formula & symmetry & system & functional & remark & result \\
\hline
MgHfPdPt & F-43m & - & r2SCAN meta-GGA & - & energy above hull 51 meV/atom; cohesive energy 5.38 eV/atom; states at Fermi level 0.49 per eV per atom; unenhanced Sommerfeld coefficient 4.60 mJ/(mol K²); density 12.36 g/cm³; formation energy with spin-orbit coupling -0.911 eV/atom \\
hexagonal LaAgIn & P$\bar{6}$2m & - & r2SCAN meta-GGA & - & energy above hull 26 meV/atom; cohesive energy 3.59 eV/atom; states at Fermi level 0.57 per eV per atom; unenhanced Sommerfeld coefficient 3.99 mJ/(mol K²); density 7.73 g/cm³ \\
a-(In$_{2}$O$_{3}$)$_{0.477}$(SiO$_{2}$)$_{0.328}$(Ga$_{2}$O$_{3}$)$_{0.086}$(WO$_{3}$)$_{0.109}$ & - & - & r²SCAN+rVV10 & a learned potential made the glass & vibrational entropy at 300 K 2.41 k_B per atom; zero-point energy 73.0 meV/atom \\
CaLaPd4Si4 & P4/mmm & - & r2SCAN meta-GGA & - & energy above hull 3 meV/atom; cohesive energy 4.99 eV/atom; states at Fermi level 0.51 per eV per atom; unenhanced Sommerfeld coefficient 12.0 mJ/(mol K²); density 6.66 g/cm³ \\
LuNiGe2 & Immm & - & r2SCAN meta-GGA & - & energy above hull 0.0 meV/atom; cohesive energy 4.85 eV/atom; states at Fermi level 0.34 per eV per atom; unenhanced Sommerfeld coefficient 3.20 mJ/(mol K²); density 9.35 g/cm³ \\
orthorhombic Nb$_{3}$W$_{2}$Mo$_{3}$ & Immm & - & r2SCAN meta-GGA & - & energy above hull 0.0 meV/atom; cohesive energy 6.63 eV/atom; states at Fermi level 0.43 per eV per atom; unenhanced Sommerfeld coefficient 8.16 mJ/(mol K²); density 11.77 g/cm³; formation energy with spin-orbit coupling -0.112 eV/atom \\
cubic Li$_{2}$NiSi & F$\bar{4}$3m & - & r²SCAN, harmonic, at constant volume & - & harmonic heat capacity at 298 K by r2SCAN 81.2 J/(mol K) \\
Zr4TaZn5 & P4/mmm & - & r2SCAN meta-GGA & - & energy above hull 89 meV/atom; cohesive energy 4.03 eV/atom; states at Fermi level 0.26 per eV per atom; unenhanced Sommerfeld coefficient 6.1 mJ/(mol K²); density 8.14 g/cm³; formation energy with spin-orbit coupling -0.218 eV/atom \\
monoclinic FePdTe$_{4}$ & P2/m & - & PBEsol+DMFT & - & electronic heat capacity coefficient γ 16.512 mJ/(mol K²) \\
orthorhombic SrCa$_{2}$In$_{2}$Ge & Cmcm & - & r2SCAN meta-GGA & - & energy above hull 60 meV/atom; cohesive energy 3.05 eV/atom; states at Fermi level 0.36 per eV per atom; unenhanced Sommerfeld coefficient 5.04 mJ/(mol K²); density 4.27 g/cm³ \\
cubic MnAl$_{4}$ & Im$\bar{3}$m & - & PBEsol+DMFT & - & electronic heat capacity coefficient γ 14.205 mJ/(mol K²) \\
monoclinic Zr$_{2}$TaTe$_{6}$ & C2/m & - & r²SCAN+rVV10 & - & energy above hull 29 meV/atom; cohesive energy 4.74 eV/atom; states at Fermi level 0.40 per eV per atom; unenhanced Sommerfeld coefficient 8.37 mJ/(mol K²); density 7.05 g/cm³; formation energy with spin-orbit coupling -0.815 eV/atom \\
NiAl3 with Cu on 4 of 8 Ni sites and Pb on 2 of 24 Al sites & - & - & r2SCAN meta-GGA & it fails the test of stability & volume change on forming from the elements -0.830 %; heat of formation -0.168 eV/atom; energy above competing phases 0.099 eV/atom \\
monoclinic K$_{3}$NpSn$_{2}$S$_{6}$ & C2/m & - & r²SCAN+rVV10 & - & energy above hull 33 meV/atom; cohesive energy 4.01 eV/atom; states at Fermi level 0.28 per eV per atom; unenhanced Sommerfeld coefficient 8.0 mJ/(mol K²); density 4.16 g/cm³; formation energy with spin-orbit coupling -1.251 eV/atom \\
Ca3Cu2O4Br2 & I4/mmm & sheet, 1 layer & PBEsol+DMFT & - & electronic heat capacity coefficient γ 19.13 mJ/(mol K²) \\
monoclinic Nb$_{5}$N$_{4}$ & Pm & - & PET-MAD, harmonic, on a structure that the potential relaxed and DFT didn't & - & ratio of the lowest phonon gap's upper edge to its lower (1 if there is no gap) by a learned potential 1.32; zero-point energy by a learned potential 67.5 meV per atom; vibrational entropy at 298 K by a learned potential 164.7 J/(mol K) \\
orthorhombic NbMoPd$_{4}$ & Pmmm & - & r2SCAN meta-GGA & - & energy above hull 68 meV/atom; cohesive energy 5.00 eV/atom; states at Fermi level 0.63 per eV per atom; unenhanced Sommerfeld coefficient 8.88 mJ/(mol K²); density 11.21 g/cm³ \\
tetragonal Ti$_{5}$Pd & P4/mmm & - & r2SCAN meta-GGA & - & energy above hull 53 meV/atom; cohesive energy 4.76 eV/atom; states at Fermi level 1.16 per eV per atom; unenhanced Sommerfeld coefficient 16.32 mJ/(mol K²); density 5.72 g/cm³ \\
hexagonal Rb$_{2}$GeSi$_{3}$O$_{9}$ & P6$_{3}$/m & - & r2SCAN meta-GGA & - & isochoric heat capacity (50 K) 48 J/(mol K); isochoric heat capacity (100 K) 110 J/(mol K); isochoric heat capacity (200 K) 198 J/(mol K); isochoric heat capacity (298 K) 252 J/(mol K); isochoric heat capacity (600 K) 327 J/(mol K); isochoric heat capacity (1000 K) 356 J/(mol K) \\
hexagonal YRh$_{2}$Zn$_{3}$ & P6/mmm & - & PBEsol+DMFT & - & electronic heat capacity coefficient γ 7.146 mJ/(mol K²) \\
AlCr4S8 & F-43m & - & r2SCAN meta-GGA & - & vibrational entropy (50 K) 30 J/(mol K); vibrational entropy (100 K) 92 J/(mol K); vibrational entropy (200 K) 229 J/(mol K); vibrational entropy (298 K) 335 J/(mol K); vibrational entropy (600 K) 547 J/(mol K); vibrational entropy (1000 K) 710 J/(mol K) \\
orthorhombic LiCuPtO$_{4}$ & Imma & - & r²SCAN+U & - & energy above hull 11 meV/atom; states at Fermi level 0.38 per eV per atom; unenhanced Sommerfeld coefficient 6.30 mJ/(mol K²); density 7.12 g/cm³; formation energy with spin-orbit coupling -1.077 eV/atom \\
W6B4C & Pbam & - & r2SCAN meta-GGA & - & energy above hull 63 meV/atom; cohesive energy 7.54 eV/atom; states at Fermi level 0.29 per eV per atom; unenhanced Sommerfeld coefficient 7.4 mJ/(mol K²); density 15.98 g/cm³; formation energy with spin-orbit coupling -0.223 eV/atom \\
tetragonal Zr$_{2}$Rh$_{2}$Sn & P4/mbm & - & r2SCAN meta-GGA & - & energy above hull 30 meV/atom; cohesive energy 5.93 eV/atom; states at Fermi level 0.45 per eV per atom; unenhanced Sommerfeld coefficient 5.35 mJ/(mol K²); density 9.03 g/cm³; formation energy with spin-orbit coupling -0.819 eV/atom \\